CdO4SiZn in P2/m by r2SCAN -> threshold energy for strong absorption (10 per micrometer) 3.901 eV, reflectivity at 589 nm 12.09 %, index of refraction at 589 nm 2.066, extinction coefficient κ (λ = 589 nm) 0.001, index of refraction at 193 nm 2.134, extinction coefficient κ (λ = 193 nm) 0.502
Li5MnNi4O10 in P-1 by r2SCAN+U shifted to the HSE06 gap -> computed excess of the optical onset over the energy gap 0.40 eV, photon energy hν at the 10 per micron onset of direct absorption 2.31 eV, coefficient of direct absorption for 589 nm light 0.50 per μm, limiting efficiency of a 0.5-micrometre-thick solar cell based on the direct absorption spectrum 15.8 %
Tl2Ag2F7 in Cmmm by r2SCAN -> per-atom electron population of the occupied Tl(6s) states 0.9, normalized first moment of the occupied Tl 6s projected density of states about E_F -6.12 eV, per-atom electron population of the occupied Tl(6p) states 0.6, normalized first moment of the occupied Tl 6p projected density of states about E_F -5.73 eV, per-atom electron population of the occupied Ag(4d) states 9.9, normalized first moment of the occupied Ag 4d projected density of states about E_F -2.30 eV
GeO8Zr3 in I-42m, interstitial germanium by r2SCAN with HSE06 band edges (remark: further charges may be stable) -> zero-phonon line for electron capture in charge state +3 2.87 eV, average vibrational quantum for electron capture by a centre of charge +3 56 meV
C6H12O6Re2S2 in P-1, pressurized to 2 GPa by LDA -> hole effective mass m_h* harmonically averaged over directions 2.603 m0
GaAl4PAs4 in Imm2, at 1.5 GPa by PBEsol -> minimum optical phonon frequency ω_min at the Γ point (imaginary modes negative) 72.22 1/cm, one-third of the trace of the high-frequency dielectric tensor 9.749, isotropically averaged refractive index n(λ → ∞) 3.122
SrZnVF6 in P312, at 300 K by r2SCAN+U -> intragrain lattice thermal conductivity along a for a grain size of 100 nm 2.6 W/(m·K), κ_L ∥ b (within one 100 nm grain) 2.6 W/(m·K), lattice thermal conductivity along the c axis within a single 100 nm grain 2.4 W/(m·K)
AmNp2O6 in P-3m1 by r2SCAN+U -> volume 13.2 Å3/atom
ordered Cd0.25Zn0.75O in Pmn21 by r2SCAN+SOC (remark: The undoped crystal's own electrons and holes change the coefficient by 10 μV/K or more up to 10¹⁹ per cm³ at 900 K, and the second set's often at heavier doping and lower temperature too. Those values, of which some even have their sign reversed, hang on the gap, and on giving electrons and holes the same relaxation time. r2SCAN usually makes a gap too narrow. HSE06 gives these bands a gap of 1.98 eV) -> thermoelectric power of the undoped crystal at 600 K with density-of-states scattering -618 μV/K, thermoelectric power of the undoped crystal at 900 K with density-of-states scattering -397 μV/K
ordered Ir3Si0.5Ge0.5 in I-42m by WC -> volume 14.0 Å3/atom
AlCu2La5 in I4/mcm by r2SCAN -> maximum ρλ over the transport axes 25.0 ×10⁻¹⁶ Ω m², spin polarization of the current 1 %
S4Te2Zr3 in P-3m1, pressurized to 3 GPa by v2-sregTM -> DOS within ~0.2 eV of E_F 0.245 states/eV per atom
non-crystalline In0.77W0.17Ga0.06O1.755 by r2SCAN+rVV10 (remark: a learned potential made the glass) -> mass density 6.910 g cm⁻³, tensile modulus 89.3 GPa, mean number of nearest neighbours around a cation 5.51, average bond distance 2.091 Å, E_form -1.91 eV per atom
rhombohedral lanthanum aluminate in R-3c, missing aluminum atom by HSE06 (remark: the host may rearrange around v_Al(+1)) -> magnetic moment (q = +1) 2 Bohr magnetons
indium phosphide, defect pair of sulfur replacing phosphorus and oxygen replacing phosphorus by HSE06 (remark: the host may rearrange around O_P–S_P(0); shallow levels aren't counted) -> most negative thermodynamically stable charge state 0 e
InSSbSe2 in P3m1, uniaxially strained by -0.5% along [11-20] by rev-vdW-DF2 -> computed lowest direct band-gap energy E_dir 0.431 eV